First-principles data

compound; functional; remark; hole barrier [eV]
BaIr gate electrode on amorphous Al2O3; r2SCAN with HSE06 band edges; "a learned potential made the glass; doubtful"; 4.81
V3Al gate electrode on amorphous HfO2; r2SCAN with HSE06 band edges; "a learned potential made the glass; doubtful"; 4.163
crystalline Ta on amorphous ZrO2; r2SCAN with HSE06 band edges; "a learned potential made the glass; doubtful"; 4.101
TiSi gate electrode on amorphous ZrO2; r2SCAN with HSE06 band edges; "a learned potential made the glass; doubtful"; 4.023
amorphous Hf0.5Sc0.5O1.5N0.17 deposited on GaN; r2SCAN with hybrid band edges; a learned potential made the glass; 0.364
amorphous LuScO3 deposited on 4H-SiC; r2SCAN with hybrid band edges; a learned potential made the glass; 2.182
monolayer BiOBr on Nb(100); r2SCAN+rVV10 with HSE06 band edges; "the sheet didn't stay whole; this method failed a lab check: a barrier's change between two contacts, against spectra"; 3.874
BiSb on amorphous HfO2; r2SCAN with HSE06 band edges; "a learned potential made the glass; doubtful"; 3.384
crystalline Hf3TaN4 gate electrode on amorphous ZrO2, with 4.5 interfacial O atoms per nm²; r2SCAN with HSE06 band edges; "a learned potential made the glass; doubtful"; 3.914
IrTa gate electrode on amorphous ZrO2; r2SCAN with HSE06 band edges; "a learned potential made the glass; doubtful"; 3.804
crystalline TaWN2 gate electrode on amorphous HfO2, with 4.5 interfacial O atoms per nm²; r2SCAN with HSE06 band edges; "a learned potential made the glass; doubtful"; 3.442
crystalline VW gate electrode on amorphous Al2O3; r2SCAN with HSE06 band edges; "a learned potential made the glass; doubtful"; 4.101